DFT results

MgFe₃O₁₃P₃ in P2₁/m, no. 11 | r²SCAN+U | mean Bader charge on magnesium atoms: 1.81 e | mean Bader charge on iron atoms: 2.01 e | mean Bader charge on phosphorus atoms: 3.89 e | mean Bader charge on oxygen atoms: -1.50 e
intermetallic Sc₄Cu₃Au₂ in C2/m, no. 12 | r2SCAN | mean Bader charge on scandium atoms: 1.56 e | mean Bader charge on copper atoms: -0.87 e | mean Bader charge on gold atoms: -1.81 e
EuTa₂O₆ (europium tantalum oxide) in Pnma, no. 62 | r2SCAN | mean Bader charge on europium atoms: 1.76 e | mean Bader charge on tantalum atoms: 3.00 e | mean Bader charge on oxygen atoms: -1.29 e
NaTiNbSe4 in Cm | r2SCAN | mean Bader charge on sodium atoms: 0.86 e | mean Bader charge on titanium atoms: 1.64 e | mean Bader charge on niobium atoms: 1.61 e | mean Bader charge on selenium atoms: -1.03 e
intermetallic Sr₄MgIn₂ in R3̄m, no. 166 | r2SCAN | mean Bader charge on strontium atoms: 1.22 e | mean Bader charge on magnesium atoms: -0.25 e | mean Bader charge on indium atoms: -2.31 e
C₁₈H₁₈N₈NiO₂ in P1̄, no. 2 | r²SCAN+rVV10 | mean Bader charge on nickel atoms: 1.33 e | mean Bader charge on carbon atoms: 0.56 e | mean Bader charge on oxygen atoms: -1.19 e | mean Bader charge on nitrogen atoms: -1.41 e | mean Bader charge on hydrogen atoms: 0.13 e
LiBaNpF₈ (lithium barium neptunium fluoride) in P1, no. 1 | r²SCAN+U | mean Bader charge on lithium atoms: 0.92 e | mean Bader charge on barium atoms: 1.78 e | mean Bader charge on neptunium atoms: 3.10 e | mean Bader charge on fluorine atoms: -0.72 e
intermetallic HfNiRhIr in Pmmm, no. 47 | r2SCAN | mean Bader charge on hafnium atoms: 1.79 e | mean Bader charge on nickel atoms: -0.13 e | mean Bader charge on rhodium atoms: -0.63 e | mean Bader charge on iridium atoms: -1.02 e
LaAgSi (lanthanum silver silicide) in P6₃/mmc, no. 194 | r2SCAN | mean Bader charge on lanthanum atoms: 1.60 e | mean Bader charge on silver atoms: -0.65 e | mean Bader charge on silicon atoms: -0.95 e
C₁₆H₁₅N₃O₂ in P1̄, no. 2 | r²SCAN+rVV10 | mean Bader charge on carbon atoms: 0.31 e | mean Bader charge on hydrogen atoms: 0.09 e | mean Bader charge on oxygen atoms: -1.24 e | mean Bader charge on nitrogen atoms: -1.31 e
RhFeTeO₆ in P4₂nm, no. 102 | r²SCAN+U | mean Bader charge on iron atoms: 1.99 e | mean Bader charge on rhodium atoms: 1.50 e | mean Bader charge on tellurium atoms: 3.38 e | mean Bader charge on oxygen atoms: -1.15 e
NaMnZr₂F₁₁ (sodium manganese zirconium fluoride) in C2/m, no. 12 | r²SCAN+U | mean Bader charge on sodium atoms: 0.92 e | mean Bader charge on manganese atoms: 1.70 e | mean Bader charge on zirconium atoms: 2.90 e | mean Bader charge on fluorine atoms: -0.77 e